crystal & symmetry & theory & result \\
\hline
Ba3 In2 O9 W1 & Immm & DFT (r2SCAN) & energy above the convex hull 0.0 meV per atom; cohesive energy of the solid 5.58 eV atom⁻¹; ρ 7.42 g/cm³; E_form (SOC) -2.611 eV atom⁻¹ \\
Co2 In1 La2 & Immm & DFT (r2SCAN) & mean-field ordering temperature 914 K; θCW 799 K; magnon bandwidth 1070 meV \\